Simulation summary

We ran PBEsol on Fe2Al3Ga [C2] and found that its unit-cell volume (12 atoms) is 150.6 Å³.

We ran PBE on Sc6InN7 [R-3m] and found that its unit-cell volume (hexagonal axes, 42 atoms) is 493.4 Å³.

We ran r2SCAN on MnCo2Ga4 [P4/mmm] and found that its unit-cell volume is 95.62 Å³ and its number of formula units Z is 1.

We ran r²SCAN+D3(BJ) on AgCl4 [C2/m] and found that its unit-cell volume is 550.6 Å³, its number of atoms in the cell is 20 and its volume per atom is 27.53 Å³.

We ran PBEsol on Zn3Al3Si2TaO14 [P321] and found that its unit-cell volume (Z = 1) is 243.5 Å³ and its volume per atom is 10.59 Å³.

We ran r²SCAN+rVV10 on Sc2Ti3N4 [P-3m1] and found that its unit-cell volume is 100.3 Å³ and its number of formula units Z is 1.

We ran PET-OMat-S+D3(BJ) (machine-learned potential) on GeSi4C4Sn [I-4] and found that its unit-cell volume is 260.9 Å³, its number of formula units Z is 2 and its volume per atom is 13.05 Å³.

We ran PBE on NiSn8Sb [C222] and found that its unit-cell volume (Z = 2) is 548.2 Å³.

When IrNiGe2 [Pmn21] is calculated with PET-OMat-S (machine-learned potential), the unit-cell volume (Z = 2) is 120.3 Å³.

When Sr3BiI3 [Pm-3m] is calculated with r²SCAN+rVV10, the unit-cell volume (7 atoms) is 297.5 Å³.

We ran BEEF-vdW on Pu4LuCo3 [I4/mcm] (remark: doubtful) and found that its unit-cell volume is 678.0 Å³ and its number of formula units Z is 4.

We ran r2SCAN on TaMnGa [I4mm] (remark: doubtful) and found that its unit-cell volume (Z = 2) is 89.96 Å³.